Q: What does r²SCAN shifted to the HSE06 gap give for K3CaMg2F9 [P-3m1]?
A: The lowest photon energy with direct absorption coefficient α_dir ≥ 1 μm⁻¹ is 9.46 eV, the calculated absorption threshold measured from the band-gap energy is 0.31 eV, the lowest photon energy with direct absorption coefficient α_dir ≥ 10 μm⁻¹ is 10.04 eV, the optical absorption coefficient for vertical transitions at a wavelength of 589 nm is 0.00 per μm and the ideal PCE at 0.5 μm absorber thickness (direct transitions only) is 0.0 %.

Q: What does r²SCAN shifted to the HSE06 gap give for RbInMo2O8 [#164]?
A: The lowest photon energy with direct absorption coefficient α_dir ≥ 1 μm⁻¹ is 5.85 eV, the calculated absorption threshold measured from the band-gap energy is 0.14 eV, the lowest photon energy with direct absorption coefficient α_dir ≥ 10 μm⁻¹ is 5.95 eV, the optical absorption coefficient for vertical transitions at a wavelength of 589 nm is 0.00 per μm and the ideal PCE at 0.5 μm absorber thickness (direct transitions only) is 0.0 %.

Q: What does r²SCAN shifted to the HSE06 gap give for CsNF6 [#166]?
A: The lowest photon energy with direct absorption coefficient α_dir ≥ 1 μm⁻¹ is 4.98 eV, the calculated absorption threshold measured from the band-gap energy is 0.44 eV, the lowest photon energy with direct absorption coefficient α_dir ≥ 10 μm⁻¹ is 5.72 eV, the optical absorption coefficient for vertical transitions at a wavelength of 589 nm is 0.00 per μm and the ideal PCE at 0.5 μm absorber thickness (direct transitions only) is 0.0 %.

Q: What does r²SCAN shifted to the HSE06 gap give for BaB2S4 [#14]?
A: The lowest photon energy with direct absorption coefficient α_dir ≥ 1 μm⁻¹ is 4.03 eV, the calculated absorption threshold measured from the band-gap energy is 0.37 eV, the lowest photon energy with direct absorption coefficient α_dir ≥ 10 μm⁻¹ is 4.62 eV, the optical absorption coefficient for vertical transitions at a wavelength of 589 nm is 0.00 per μm and the ideal PCE at 0.5 μm absorber thickness (direct transitions only) is 0.2 %.